Calculated properties

| Crystal | Functional | Remark | Mass density [g/cm^3] | E-modulus [GPa] | Average coordination number of the cations | Bond length averaged over all bonds [Å] | Formation energy per atom [eV atom⁻¹] |
|---|---|---|---|---|---|---|---|
| a-Al0.63Si0.22B0.15O1.61 | r²SCAN+rVV10 | a learned potential made the glass | 2.730 | 104.764 | 4.143 | 1.717 | -3.023 |